| crystal | symmetry | functional | Bi–neighbour distance averaged over the 6 closest atoms [Å] |
|---|---|---|---|
| monoclinic KBiSTe | P2<sub>1</sub>/m, No. 11 | GGA-PBEsol | 2.989 |